formula & symmetry & system & functional & free-carrier plasma frequency ω_p [eV] \\
\hline
Ba2MgO6Os & #225 & - & r2SCAN, from the optical spectrum & 1.60 \\
Li3Sn & Fm-3m & - & r2SCAN, from the optical spectrum & 5.86 \\
C2GeTh3 & #194 & wavelength: 633, thickness: 10 & PBEsol, from the optical spectrum & 3.28 \\
CuBi & Pmma & - & r2SCAN, from the optical spectrum & 5.04 \\